First-principles data

According to PBEsol, InMgB4 (P6/mmm, hexagonal) has a cell volume (6 atoms) of 61.24 Å³. At the PBEsol level, AgSrO2 (C2/m, monoclinic) shows a unit-cell volume of 241.7 Å³, a number of atoms in the cell of 16 and a volume per atom of 15.11 Å³. At the r2SCAN level, Al2CaBa2P4 (C2/m, monoclinic) shows a unit-cell volume (Z = 2) of 451.8 Å³ and a volume per atom of 25.10 Å³. At the r2SCAN level, Ni2TaTi3 (Fmm2, orthorhombic) shows a unit-cell volume (24 atoms) of 355.1 Å³.